According to r²SCAN, Mn₂Ni₃Cu (#123) has a unit cell volume (6 atoms) of 71.00 Å³ and a volume per atom of 11.83 Å³. At the r²SCAN level, Mn₂W₂O₉ (#15) shows a unit-cell volume of 562.6 Å³ and a number of formula units Z of 4. At the HSE06+D3 level, C₄H₆N₆O₃ (#15) shows a conventional cell volume (Z = 4) of 734.4 Å³ and a volume per atom of 9.663 Å³. At the HSEsol level, KYTe2 (R-3m) shows a unit cell volume (hexagonal axes, 12 atoms) of 413.4 Å³. According to GGA-PBEsol, La₃Th (#139) has a cell volume (Z = 4) of 518.7 Å³ and a volume per atom of 32.42 Å³. According to GGA-PBEsol, MgZnS₂ (#26) has a unit-cell volume (8 atoms) of 166.6 Å³. At the GGA-PBE level, K2TiS3 (Cmc21) shows a cell volume (Z = 4) of 655.4 Å³. According to r²SCAN, Tc₂FeRh (#119) has a volume of the conventional unit cell of 108.6 Å³ and a number of atoms in the cell of 8.